Calculated properties

With DFT (r2SCAN), we obtain for Pb$_3$As$_2$ in R-3m an RMS Fermi velocity v$_F$,rms of 6.62 10⁵ m/s, an a-axis plasma frequency of 2.47 eV, a plasma frequency along the b axis of 2.47 eV, a c-axis plasma frequency of 2.51 eV and an average in-plane plasma frequency (r2SCAN) of 2.47 eV.

With DFT (r2SCAN), we obtain for Ca$_2$HgTl in Fm-3m an RMS Fermi velocity v$_F$,rms of 8.94 10⁵ m/s, an a-axis plasma frequency of 6.20 eV, a plasma frequency along the b axis of 6.20 eV and a c-axis plasma frequency of 6.20 eV.